crystal & space group & system & theory & remark & result \\
\hline
La7Rh5 & C2/m & - & r²SCAN & - & Drude plasma frequency 2.78 eV; rms electron group velocity at E$_F$ 3.70 ×10⁵ m/s; ρ$_{0λ}$ product 25.2 ×10⁻¹⁶ Ω m²; lowest Drude plasma frequency 2.63 eV; maximum plasma frequency 3.05 eV; best-axis ρλ 20.5 ×10⁻¹⁶ Ω m² \\
hexagonal magnesium boron nitride & - & sulfur dopant on a nitrogen site, site 2c at 1/3 2/3 0.25, in the growth that favours it most & r2SCAN with HSE06 band edges & further charges may be stable & energy of formation for net charge +1 with the electron chemical potential at the VBM -0.77 eV; energy of formation for net charge -1 with the electron chemical potential at the VBM 4.92 eV \\
KBSiS$_4$ & I-4 & - & GGA-PBEsol & - & formation energy -0.7 eV atom⁻¹ \\
ordered Mg$_{0.5}$Hg$_{0.5}$I & R-3m & - & r2SCAN+rVV10 & - & main component V$_{zz}$ of the EFG tensor at Mg -0.055 ×10²¹ V/m²; η of the EFG at Mg 0.00; magnitude of the Mg quadrupole coupling constant 0.264 MHz; highest Mg NQR frequency 0.079 MHz; main component V$_{zz}$ of the EFG tensor at I -0.38 ×10²¹ V/m²; η of the EFG at I 0.00 \\
AgScTe$_2$ & P-42$_1$m & - & AM05 & - & minimum optical phonon frequency ω$_{min}$ at the Γ point (imaginary modes negative) 46.16 1/cm \\
Al$_3$PtY$_{10}$ & P6$_3$/mmc & - & r²SCAN & - & formation energy -0.4 eV atom⁻¹ \\
CuInSnTe4 & I-4 & - & r2SCAN+SOC & - & computed smallest valence-to-conduction band gap at the same k-point 0.436 eV \\
Al2B4AsP3Sb2 & Cm & - & RPA@r2SCAN & - & energy relative to the composition-weighted average of AlB$_2$P$_2$Sb and AlB$_2$As$_2$Sb in their P3m1 forms -26.95 meV/atom \\